DFT results

F2 Mg1 (space group No. 60)
functional: DFT-r2SCAN
constant-volume heat capacity at 50 K: 4.8 J/(mol K)
constant-volume heat capacity at 100 K: 21.3 J/(mol K)
constant-volume heat capacity at 200 K: 48.0 J/(mol K)
constant-volume heat capacity at 298 K: 60.0 J/(mol K)
constant-volume heat capacity at 600 K: 70.5 J/(mol K)
constant-volume heat capacity at 1000 K: 73.2 J/(mol K)
experimental value: F2 Mg1 (P42/mnm): heat capacity 61.6 J/(mol K) (298 K)